Task: estimate the HSE result for Nb5Li11Na4O20 [Pmn2_1].
Answer: volume of the conventional unit cell (80 atoms) 986.4 Å³ and volume per atom 12.33 Å³

Q: What does r²SCAN+rVV10 give for C10H7ClN4 [P-1]?
A: The volume of the conventional unit cell is 463.3 Å³ and the number of atoms in the cell is 44.

Task: estimate the SevenNet-0 (machine-learned potential) result for Pd3Si4 [C2/m].
Answer: volume of the conventional unit cell 226.6 Å³ and number of atoms in the cell 14

Q: What does r²SCAN give for InAuBa6N2 [P-6m2]?
A: The volume of the conventional unit cell (10 atoms) is 343.5 Å³.

Q: What does r²SCAN+rVV10 give for CuAlGeS4 [I-4]?
A: The volume of the conventional unit cell (Z = 2) is 276.2 Å³ and the volume per atom is 19.73 Å³.

Q: What does PET-MAD-S 1.6 (machine-learned potential) give for Au4Ta2NbZr3 [Amm2]?
A: The volume of the conventional unit cell is 379.3 Å³, the number of formula units Z is 2 and the volume per atom is 18.97 Å³.

Q: What does r²SCAN give for Ir5Rh2Fe [I4/mmm]?
A: The volume of the conventional unit cell (16 atoms) is 221.8 Å³ and the volume per atom is 13.86 Å³.

Q: What does MACE-MPA-0 (machine-learned potential) give for LaTiNS2 [I212121]?
A: The volume of the conventional unit cell (Z = 4) is 363.6 Å³.

Task: estimate the GGA-PBEsol result for ordered GaP0.6As0.4 [Imm2].
Answer: volume of the conventional unit cell (20 atoms) 421.6 Å³ and volume per atom 21.08 Å³

Q: What does r²SCAN+rVV10 give for Tl2Se4Cl [C2]?
A: The volume of the conventional unit cell is 843.4 Å³ and the number of atoms in the cell is 28.

Q: What does SCAN+rVV10 give for ZrIr2Pt [Cmmm]?
A: The volume of the conventional unit cell is 120.9 Å³ and the number of atoms in the cell is 8.

Task: estimate the r²SCAN result for NiTi3 [Pm-3n].
Answer: volume of the conventional unit cell 119.5 Å³ and number of formula units Z 2

Q: What does optB86b-vdW give for Rb2PbCl6 [P-3m1]?
A: The volume of the conventional unit cell is 260.7 Å³ and the number of formula units Z is 1.

Q: What does GGA-PBE give for Ga5NiHf4 [P4/m]?
A: The volume of the conventional unit cell (10 atoms) is 173.9 Å³ and the volume per atom is 17.39 Å³.

Q: What does GFN1-xTB (tight binding) give for Pb7STe6 [C2/m]?
A: The volume of the conventional unit cell is 809.0 Å³ and the number of formula units Z is 2.

Q: What does DFT-LDA give for ReWMoVSe8 [Pmm2]?
A: The volume of the conventional unit cell (Z = 1) is 224.8 Å³.

Task: estimate the PET-OMat-S (machine-learned potential) result for HfTa2Si6 [C222].
Answer: volume of the conventional unit cell 273.3 Å³ and number of formula units Z 2

Task: estimate the r²SCAN+U result for Sr2CuNi2GaTe2O12 [P-1].
Answer: volume of the conventional unit cell (Z = 2) 534.4 Å³

Task: estimate the r²SCAN+rVV10 result for Ni4TiHf2Ge4 [Immm].
Answer: volume of the conventional unit cell 313.8 Å³ and number of formula units Z 2

Task: estimate the PET-OMAD-S (machine-learned potential) result for VGaO4 [Cmcm].
Answer: volume of the conventional unit cell 276.0 Å³ and number of formula units Z 4

Q: What does PET-MAD-S 1.6 (machine-learned potential) give for Re2Y [P6_3/mmc]?
A: The volume of the conventional unit cell is 226.0 Å³, the number of formula units Z is 4 and the volume per atom is 18.83 Å³.

Q: What does GGA-PBEsol give for Al4AsS3 [I4/mmm]?
A: The volume of the conventional unit cell is 272.6 Å³, the number of atoms in the cell is 16 and the volume per atom is 17.04 Å³.

Q: What does PBEsol+U give for cubic TiSrO3?
A: The volume of the conventional unit cell (Z = 1) is 59.45 Å³.

Q: What does MACE-MPA-0 (machine-learned potential) give for Sc5N4P [R-3m]?
A: The volume of the conventional unit cell (hexagonal axes) is 380.9 Å³ and the number of formula units Z is 3.